First-principles data

Task: estimate the PBEsol result for Zr4CSb2P (space group P-3m1).
Answer: volume of the conventional unit cell (8 atoms) 152.0 Å³

Q: What does r2SCAN+D3(BJ) give for PdTa2S6 (space group C2/m, No. 12)?
A: The volume of the conventional unit cell (18 atoms) is 348.7 Å³.

Q: What does PBEsol give for anatase-type zirconia?
A: The volume of the conventional unit cell is 170.7 Å³, the number of formula units Z is 4 and the volume per atom is 14.22 Å³.

Task: estimate the r2SCAN result for TaHfGeO6 (space group Imm2, No. 44).
Answer: volume of the conventional unit cell (Z = 2) 184.1 Å³ and volume per atom 10.23 Å³

Q: What does r2SCAN+rVV10 give for CaMgSi (calcium magnesium silicide) (space group Pnma, No. 62)?
A: The volume of the conventional unit cell is 271.6 Å³ and the number of formula units Z is 4.

Q: What does r2SCAN give for Rh2RuY3 (space group P4/mmm, No. 123)?
A: The volume of the conventional unit cell is 118.6 Å³ and the number of atoms in the cell is 6.

Q: What does r2SCAN give for Cu4Si (space group Im-3m, No. 229)?
A: The volume of the conventional unit cell is 147.8 Å³ and the number of formula units Z is 2.

Q: What does r2SCAN give for R-niobium pentoxide (space group C2/m, No. 12)?
A: The volume of the conventional unit cell (Z = 2) is 196.3 Å³.

Task: estimate the HSE06 result for Pt5Zn (space group C2/m, No. 12).
Answer: volume of the conventional unit cell (Z = 2) 178.8 Å³

Q: What does r2SCAN give for Ga2Th (space group I4_1/amd, No. 141)?
A: The volume of the conventional unit cell (12 atoms) is 266.0 Å³.

Task: estimate the r2SCAN result for ZrCuCsSe3 (space group Cmcm, No. 63).
Answer: volume of the conventional unit cell 649.2 Å³, number of formula units Z 4 and volume per atom 27.05 Å³

Q: What does PET-OMat-S (machine-learned potential) give for HfZrO4 (HZO) (space group I4_1/a, No. 88)?
A: The volume of the conventional unit cell (24 atoms) is 273.6 Å³ and the volume per atom is 11.40 Å³.

Task: estimate the MACE-MPA-0 (machine-learned potential) result for Mg5STe4 (space group R3m).
Answer: volume of the conventional unit cell (hexagonal axes) 959.2 Å³ and number of formula units Z 3

Task: estimate the r2SCAN result for Au2AgPt (space group Cmmm, No. 65).
Answer: volume of the conventional unit cell 134.2 Å³ and number of formula units Z 2

Task: estimate the PET-MAD-S 1.6 (machine-learned potential) result for LaY2PS2 (space group P1).
Answer: volume of the conventional unit cell (Z = 2) 279.6 Å³

Q: What does r2SCAN give for Au2Ga (space group Fm-3m)?
A: The volume of the conventional unit cell (12 atoms) is 225.3 Å³.

Q: What does PBEsol give for Al2GaInSc2N6 (space group C2, No. 5)?
A: The volume of the conventional unit cell is 492.4 Å³, the number of formula units Z is 4 and the volume per atom is 10.26 Å³.

Task: estimate the PBE result for AlLi3Rb2S4 (space group C222, No. 21).
Answer: volume of the conventional unit cell 454.6 Å³ and number of formula units Z 2

Q: What does PBE give for AlFeCe2O6 (space group P4/mmm, No. 123)?
A: The volume of the conventional unit cell is 110.1 Å³, the number of formula units Z is 1 and the volume per atom is 11.01 Å³.

Task: estimate the r2SCAN result for Sn3In3Ca2 (space group R-3m, No. 166).
Answer: volume of the conventional unit cell (hexagonal axes) 631.7 Å³ and number of formula units Z 3

Q: What does r2SCANh give for V4Nb2O9 (space group P-3c1, No. 165)?
A: The volume of the conventional unit cell (Z = 2) is 327.9 Å³.

Task: estimate the PET-OMat-S (machine-learned potential) result for Ru5Ir6Co (space group Immm).
Answer: volume of the conventional unit cell (Z = 2) 333.7 Å³

Q: What does PBE give for CuInSe2 (space group Amm2)?
A: The volume of the conventional unit cell is 815.8 Å³ and the number of atoms in the cell is 32.

Q: What does EAM (force field) give for hcp nickel (space group P6_3/mmc, No. 194)?
A: The volume of the conventional unit cell (2 atoms) is 21.98 Å³.